crystal  symmetry  theory  remark  result
In2AlGaSe4  No. 5  GAM  doubtful: it relaxed to a cell whose proportions differ from the given one's by over 8%  conventional cell volume 526.2 Å³; number of formula units Z 2
RbK2TiCl6  No. 148  hybrid DFT (HSE06)  -  conventional cell volume (hexagonal axes) 954.1 Å³; number of formula units Z 3
PtAl2Br8  No. 12  r²SCAN+rVV10  -  conventional cell volume (22 atoms) 688.6 Å³
Lu2TaO5(OH)  Pc  hybrid DFT (HSE06)  -  conventional cell volume (Z = 2) 230.8 Å³
hexagonal cadmium telluride  -  bond-order (force field)  -  conventional cell volume 136.4 Å³; number of atoms in the cell 4
NaBiF4  P4/mmm  DFT (r2SCAN)  -  conventional cell volume (Z = 1) 84.69 Å³; volume per atom 14.12 Å³
SrZrO2Te  No. 123  DFT (LDA)  -  conventional cell volume (5 atoms) 101.1 Å³; volume per atom 20.23 Å³
Ca2PdAu  No. 71  MACE-MPA-0 (machine-learned potential)  -  conventional cell volume 184.5 Å³; number of formula units Z 2
Mn7Pb  No. 225  DFT-PBEsol  doubtful  conventional cell volume 402.7 Å³; number of atoms in the cell 32
Hf4CoNi3Si4  No. 25  PET-OMat-S (machine-learned potential)  -  conventional cell volume 197.3 Å³; number of atoms in the cell 12
B1 beryllium oxide  -  PET-OMAD-S (machine-learned potential)  -  conventional cell volume 47.48 Å³; number of atoms in the cell 8
Hg5ZnSe2Te4  No. 156  PET-OMAD-S (machine-learned potential)  -  conventional cell volume (12 atoms) 378.9 Å³
zinc diarsenide  No. 98  DFT-PBEsol  -  conventional cell volume (Z = 4) 249.5 Å³; volume per atom 20.79 Å³
Cu4Ge  No. 87  DFT (r2SCAN)  -  conventional cell volume 121.4 Å³; number of formula units Z 2; volume per atom 12.14 Å³
Pt4NiAl4Co  No. 38  DFT-PBEsol  -  conventional cell volume 268.6 Å³; number of atoms in the cell 20
cesium nonachlorodibismuthate  No. 166  r²SCAN+rVV10  -  conventional cell volume (hexagonal axes, Z = 3) 1352 Å³
BaSrCu3O5  No. 38  r²SCAN+rVV10  -  conventional cell volume (Z = 2) 277.7 Å³; volume per atom 13.89 Å³
BaCaMg4Bi4  No. 65  PET-OMAD-S (machine-learned potential)  -  conventional cell volume 606.5 Å³; number of atoms in the cell 20
Cr4C5  I4/m  DFT (r2SCAN)  -  conventional cell volume 157.4 Å³; number of formula units Z 2; volume per atom 8.743 Å³
La4SnSe3  No. 139  DFT-PBEsol  -  conventional cell volume (16 atoms) 464.7 Å³; volume per atom 29.05 Å³
Sn3SSe2  No. 164  DFT (LDA)  -  conventional cell volume 148.7 Å³; number of formula units Z 1; volume per atom 24.78 Å³
ScAlN2  No. 123  DFT-PBE  -  conventional cell volume (4 atoms) 40.68 Å³
BaGeP2S8  C2/m  HISS+SOC  -  conventional cell volume (Z = 2) 557.7 Å³; volume per atom 23.24 Å³
MgHg2Zn3Te6  No. 156  PET-OMAD-S+D3(BJ) (machine-learned potential)  -  conventional cell volume (12 atoms) 358.3 Å³